Compound & Functional & Splitting of the conduction edge between the spins by G0W0 from HSE06 with spin-orbit coupling [eV] & Band gap by G0W0 from HSE06 with spin-orbit coupling [eV] & Margin from the conduction edge up to the lowest empty d level by G0W0 from HSE06 with spin-orbit coupling [eV] \\
\hline
hexagonal FeInO3 & spin-polarised G0W0 from HSE06 (with PBEsol+U's spin-orbit coupling added) & 0.00 & 3.85 & 0.00 \\